DFT results

| Formula | Symmetry | Method | Unit-cell volume [Å³] | Number of atoms in the cell | Volume per atom [Å³] |
|---|---|---|---|---|---|
| BaIr2Sb2 | I4/mmm, No. 139 | HISS | 244.6 | 10 | 24.46 |